First-principles data

When CePt$_{2}$In (space group P6$_{3}$/mmc) is calculated with DFT (r2SCAN), the energy above hull is 0.0 meV/atom, the cohesive energy is 5.43 eV/atom, the states at Fermi level is 1.14 per eV per atom, the unenhanced Sommerfeld coefficient is 10.76 mJ/(mol K²), the density is 12.61 g/cm³ and the formation energy with spin-orbit coupling is -0.967 eV/atom.
When Sc3Os2Al (space group P4/mmm) is calculated with DFT (r2SCAN), the energy above hull is 30 meV/atom, the cohesive energy is 5.83 eV/atom, the states at Fermi level is 0.45 per eV per atom, the unenhanced Sommerfeld coefficient is 6.30 mJ/(mol K²), the density is 8.60 g/cm³ and the formation energy with spin-orbit coupling is -0.495 eV/atom.
When CePt$_{2}$Al$_{2}$ (space group P4/nmm) is calculated with DFT (r2SCAN), the energy above hull is 0.0 meV/atom, the cohesive energy is 5.68 eV/atom, the states at Fermi level is 0.78 per eV per atom, the unenhanced Sommerfeld coefficient is 9.15 mJ/(mol K²), the density is 10.2 g/cm³ and the formation energy with spin-orbit coupling is -1.160 eV/atom.
We ran DFT (r2SCAN) on Ag$_{15}$Al$_{4}$Sn (space group P4/mmm) and found that its energy above hull is 56 meV/atom, its cohesive energy is 3.04 eV/atom, its states at Fermi level is 0.29 per eV per atom, its unenhanced Sommerfeld coefficient is 13.4 mJ/(mol K²), its density is 8.95 g/cm³ and its formation energy with spin-orbit coupling is -0.005 eV/atom.
When La$_{6}$Cu$_{8}$P$_{8}$O$_{3}$ (space group C222) is calculated with DFT (r2SCAN), the energy above hull is 22 meV/atom, the cohesive energy is 5.05 eV/atom, the states at Fermi level is 0.14 per eV per atom, the unenhanced Sommerfeld coefficient is 8.0 mJ/(mol K²) and the density is 6.34 g/cm³.
When NiPd$_{3}$Ge$_{2}$ (space group Ibam) is calculated with DFT (r2SCAN), the energy above hull is 38 meV/atom, the cohesive energy is 4.56 eV/atom, the states at Fermi level is 0.16 per eV per atom, the unenhanced Sommerfeld coefficient is 2.28 mJ/(mol K²) and the density is 9.98 g/cm³.
We ran DFT (r2SCAN) on Co$_{3}$Ru (space group P$\bar{6}$m2) and found that its energy above hull is 150 meV/atom, its cohesive energy is 4.97 eV/atom, its states at Fermi level is 0.63 per eV per atom, its unenhanced Sommerfeld coefficient is 5.92 mJ/(mol K²) and its density is 9.97 g/cm³.
We ran DFT (r2SCAN) on Ca$_{3}$Pd$_{4}$Sb$_{4}$ (space group Immm) and found that its energy above hull is 2 meV/atom, its cohesive energy is 3.89 eV/atom, its states at Fermi level is 0.37 per eV per atom, its unenhanced Sommerfeld coefficient is 9.6 mJ/(mol K²), its density is 7.04 g/cm³ and its formation energy with spin-orbit coupling is -0.901 eV/atom.
We ran DFT (r2SCAN) on LaZn$_{3}$Si$_{2}$ (space group C2/m) and found that its energy above hull is 116 meV/atom, its cohesive energy is 3.27 eV/atom, its states at Fermi level is 0.31 per eV per atom, its unenhanced Sommerfeld coefficient is 4.32 mJ/(mol K²) and its density is 5.87 g/cm³.
When Na$_{3}$PuTi$_{2}$Te$_{6}$ (space group C2/m) is calculated with r2SCAN+rVV10, the energy above hull is 18 meV/atom, the cohesive energy is 3.75 eV/atom, the states at Fermi level is 0.05 per eV per atom, the unenhanced Sommerfeld coefficient is 1.6 mJ/(mol K²), the density is 5.69 g/cm³ and the formation energy with spin-orbit coupling is -1.075 eV/atom.
We ran DFT (r2SCAN) on Tb2Pt7In16 (space group Cmmm) (remark: 4f levels left out) and found that its energy above hull is 12 meV/atom, its states at Fermi level is 0.40 per eV per atom, its unenhanced Sommerfeld coefficient is 23.8 mJ/(mol K²), its density is 10.76 g/cm³ and its formation energy with spin-orbit coupling is -0.643 eV/atom.
We ran DFT (r2SCAN) on Ca$_{4}$Ga$_{2}$Si$_{5}$ (space group P2/m) and found that its energy above hull is 98 meV/atom, its cohesive energy is 3.82 eV/atom, its states at Fermi level is 0.25 per eV per atom, its unenhanced Sommerfeld coefficient is 6.5 mJ/(mol K²) and its density is 3.04 g/cm³.
When La4SiTeSe2 (space group P2/m) is calculated with r2SCAN+rVV10, the energy above hull is 28 meV/atom, the cohesive energy is 5.54 eV/atom, the states at Fermi level is 0.40 per eV per atom, the unenhanced Sommerfeld coefficient is 7.52 mJ/(mol K²), the density is 5.97 g/cm³ and the formation energy with spin-orbit coupling is -1.835 eV/atom.
We ran DFT (r2SCAN) on Cr2NiIr2 (space group C2/m) and found that its energy above hull is 107 meV/atom, its cohesive energy is 5.27 eV/atom, its states at Fermi level is 0.74 per eV per atom, its unenhanced Sommerfeld coefficient is 8.70 mJ/(mol K²), its density is 14.02 g/cm³ and its formation energy with spin-orbit coupling is -0.097 eV/atom.
We ran DFT (r2SCAN) on Y$_{10}$Ge$_{3}$Si$_{3}$ (space group P$\bar{6}$2m) and found that its energy above hull is 0.0 meV/atom, its cohesive energy is 5.03 eV/atom, its states at Fermi level is 0.50 per eV per atom, its unenhanced Sommerfeld coefficient is 19.0 mJ/(mol K²) and its density is 4.95 g/cm³.
When CaRhAl$_{4}$Si$_{2}$ (space group P4/mmm) is calculated with DFT (r2SCAN), the energy above hull is 0.0 meV/atom, the cohesive energy is 4.47 eV/atom, the states at Fermi level is 0.16 per eV per atom, the unenhanced Sommerfeld coefficient is 3.12 mJ/(mol K²) and the density is 3.59 g/cm³.